First-principles data

## rhombohedral Fe₂Sb₃ (No. 167)
SevenNet-0 (machine-learned potential) results
remark: doubtful: it relaxed to a cell whose proportions differ from the given one's by over 8%
unit cell volume (hexagonal axes, 30 atoms): 594.5 Å³
volume per atom: 19.82 Å³

## CrAs (Pnma)
PBE0 results
volume of the conventional unit cell (8 atoms): 135.8 Å³

## Th2Te (I4/mmm)
r²SCAN+rVV10 results
volume of the unit cell: 190.0 Å³
number of atoms in the cell: 6

## rhombohedral RuSn₁₆Ca₁₅O₄₈ (No. 146)
B3LYP results
unit cell volume (hexagonal axes): 3283 Å³
number of atoms in the cell: 240

## trigonal Ga₄CaBaP₄ (No. 164)
MACE-MPA-0 (machine-learned potential) results
cell volume: 225.7 Å³
number of formula units Z: 1

## monoclinic In₂Ag₂GeSe₆ (No. 9)
GGA-PBE results
conventional cell volume: 1223 Å³
number of formula units Z: 4
volume per atom: 27.80 Å³

## InScN2 (P-4m2)
PET-OMAD-S (machine-learned potential) results
unit cell volume: 59.36 Å³
number of atoms in the cell: 4

## orthorhombic YNdSbTe₃ (No. 25)
r²SCAN+rVV10 results
unit cell volume: 175.4 Å³
number of atoms in the cell: 6
volume per atom: 29.24 Å³

## tetragonal CuRuLaB₂ (No. 119)
PET-OMat-S (machine-learned potential) results
unit cell volume: 146.5 Å³
number of atoms in the cell: 10

## tetragonal AlAg₂BaS₄ (No. 121)
HISS results
unit cell volume: 365.0 Å³
number of formula units Z: 2

## monoclinic Ti₂SnHfO₈ (No. 3)
GGA-PBE results
unit cell volume (Z = 1): 156.3 Å³

## monoclinic Co₅Mg₃O₈ (No. 6)
SevenNet-0 (machine-learned potential) results
remark: not the ground state
unit cell volume (16 atoms): 196.5 Å³

## M′-type neodymium orthotantalate
r²SCAN+rVV10 results
unit cell volume (Z = 2): 157.4 Å³

## monoclinic Be₂BO₄H (No. 4)
r²SCAN+rVV10 results
unit-cell volume: 129.9 Å³
number of atoms in the cell: 16

## orthorhombic Sn₄Ga₅Co₂La₃ (No. 71)
GGA-PBE results
volume of the conventional unit cell (28 atoms): 616.6 Å³
volume per atom: 22.02 Å³

## tetragonal MnNaK₂F₆ (No. 139)
MACE-MPA-0 (machine-learned potential) results
cell volume V: 309.3 Å³
number of formula units Z: 2

## monoclinic PtPdSBr₂ (No. 8)
r²SCAN+rVV10 results
unit-cell volume (10 atoms): 228.4 Å³

## monoclinic NbSm₆Na₉O₁₆ (No. 10)
r²SCAN results
volume of the conventional unit cell (Z = 2): 905.0 Å³
volume per atom: 14.14 Å³

## orthorhombic PdZnAu₅W (No. 42)
GGA-PBEsol results
volume of the unit cell (Z = 4): 515.8 Å³

## orthorhombic trititanium pentaoxide (Ti₃O₅) (No. 63)
r²SCAN results
unit cell volume (32 atoms): 369.3 Å³

## hexagonal Al₅GaN₆ (No. 187)
PET-OMat-S (machine-learned potential) results
unit cell volume: 122.5 Å³
number of formula units Z: 1

## monoclinic AgNCS (No. 11)
HSE06+D3(BJ) results
unit cell volume (8 atoms): 145.9 Å³

## K40Cu7SbO16Se8 (Fmm2)
HSEsol results
cell volume (Z = 4): 7667 Å³
volume per atom: 26.62 Å³

## tetragonal Ga₃CoV₄ (No. 115)
r²SCAN results
volume of the unit cell: 108.2 Å³
number of formula units Z: 1
volume per atom: 13.53 Å³